First-principles data

1. an amorphous solid of 38.3% CaO, 18.5% Al2O3, 36.8% SiO2, 6.5% MgO by moles: r²SCAN+rVV10 (remark: a learned potential made the glass; this method failed its lab check; its conductivities tend to be low) κAF at 100 K 0.481 W/m·K, κAF at 150 K 0.676 W/m·K, κAF at 200 K 0.805 W/m·K, κAF at 250 K 0.893 W/m·K, κAF at 400 K 1.04 W/m·K, κAF at 500 K 1.08 W/m·K
2. amorphous silicon-nitrogen (83 at.% Si and 17 at.% N, density 2.543 g/cm³): r²SCAN+rVV10 (remark: a learned potential made the glass; this method failed its lab check; its conductivities tend to be low) κAF at 600 K 0.861 W/m·K
3. amorphous Ge–Te–Se (34 at.% Ge, 35 at.% Te and 31 at.% Se): r²SCAN+rVV10 (remark: a learned potential made the glass; this method failed its lab check; its conductivities tend to be low) κAF at 600 K 0.139 W/m·K
4. amorphous Ta0.52Zn0.19Ti0.17Ge0.12Ox: r²SCAN+rVV10 (remark: a learned potential made the glass; this method failed its lab check; its conductivities tend to be low) κAF at 600 K 0.872 W/m·K